DFT (r2SCAN) gives TiAu9 [C2/m] a DOS at the Fermi level of 0.42 per eV per atom.
DFT (r2SCAN) predicts that monoclinic Al5 Ga12 Zn2 [C2/m] has a DOS at the Fermi level of 0.34 per eV per atom.
DFT (r2SCAN) gives orthorhombic Mg2 P1 Pd6 [Immm] a DOS at the Fermi level of 0.44 per eV per atom.
DFT (r2SCAN) gives orthorhombic La2 Ru1 [Pnma] a DOS at the Fermi level of 0.61 per eV per atom.
DFT (r2SCAN) gives triclinic Br1 Hg4 In1 [P-1] a DOS at the Fermi level of 0.11 per eV per atom.
DFT (r2SCAN) gives tetragonal Pd4 Ti4 Zn1 [I4/mmm] a DOS at the Fermi level of 0.79 per eV per atom.
DFT (r2SCAN) gives Zr3In3Al2 [P-62m] a DOS at the Fermi level of 0.46 per eV per atom.
DFT (r2SCAN) gives Zn3Ga3Sn [P63/mmc] a DOS at the Fermi level of 0.33 per eV per atom.
DFT (r2SCAN) gives cubic Cu1 Hf1 Rh1 Zr1 [F-43m] a DOS at the Fermi level of 0.78 per eV per atom.
DFT (r2SCAN) gives tetragonal Ag2 N1 Sr4 [I4/mmm] a DOS at the Fermi level of 0.44 per eV per atom.
DFT (r2SCAN) gives tetragonal In6 La11 Si4 [I4/mmm] a DOS at the Fermi level of 0.66 per eV per atom.
DFT (r2SCAN) gives tetragonal Pd1 Ta6 V1 [I4/mmm] a DOS at the Fermi level of 0.74 per eV per atom.
DFT (r2SCAN) predicts that hexagonal Cu2 Li1 Sn1 [P6₃/mmc] has a DOS at the Fermi level of 0.21 per eV per atom.
DFT (r2SCAN) gives Ca3Pd9AuB2 [P-3m1] a DOS at the Fermi level of 0.27 per eV per atom.
DFT (r2SCAN) gives orthorhombic Co4 Y3 [Immm] a DOS at the Fermi level of 0.23 per eV per atom.
DFT (r2SCAN) predicts that monoclinic Ag1 In1 Sn1 [Cm] has a DOS at the Fermi level of 0.29 per eV per atom.
DFT (r2SCAN) gives orthorhombic Hf1 Nb1 [Imma] a DOS at the Fermi level of 1.36 per eV per atom.
DFT (r2SCAN) gives orthorhombic In2 Ir1 Sc3 [Cmmm] a DOS at the Fermi level of 0.50 per eV per atom.
r2SCAN+rVV10 gives Ba2MgIn2Sb4 [C2/m] a DOS at the Fermi level of 0.22 per eV per atom.
DFT (r2SCAN) predicts that tetragonal Ba1 Sc1 Zn2 [P4/mmm] has a DOS at the Fermi level of 0.60 per eV per atom.
DFT (r2SCAN) gives Ca2NiPd4As3 [P-4m2] a DOS at the Fermi level of 0.58 per eV per atom.
r2SCAN+U+rVV10 predicts that monoclinic Br6 Rb1 V2 [C2/m] has a DOS at the Fermi level of 0.41 per eV per atom.
DFT (r2SCAN) gives orthorhombic ordered MgGa₂.₅Al₀.₅ [Pbam] a DOS at the Fermi level of 0.33 per eV per atom.
DFT (r2SCAN) predicts that CaIn12Sn6 [R-3] has a DOS at the Fermi level of 0.45 per eV per atom.
r2SCAN+rVV10 predicts that Tl3UPu3Te8 [R-3m] has a DOS at the Fermi level of 0.21 per eV per atom.
DFT (r2SCAN) predicts that hexagonal Ca1 Cu2 Ge1 [P6₃/mmc] has a DOS at the Fermi level of 0.31 per eV per atom.
DFT (r2SCAN) predicts that orthorhombic Cr2 Ir5 Mo1 [Fmm2] has a DOS at the Fermi level of 0.54 per eV per atom.
r2SCAN+rVV10 predicts that PbEuBr4 [R-3m] has a DOS at the Fermi level of 0.12 per eV per atom.
r2SCAN+U gives Mg30MnAlO32 [P4/mmm] a DOS at the Fermi level of 0.022 per eV per atom.
DFT (r2SCAN) predicts that tetragonal Al1 Ir1 Sr1 [P4/nmm] has a DOS at the Fermi level of 0.36 per eV per atom.
DFT (r2SCAN) gives Ba4InSn3 [Pmm2] a DOS at the Fermi level of 0.41 per eV per atom.
DFT (r2SCAN) gives rhombohedral Al1 Ru4 Sc1 Zr2 [R-3m] a DOS at the Fermi level of 0.46 per eV per atom.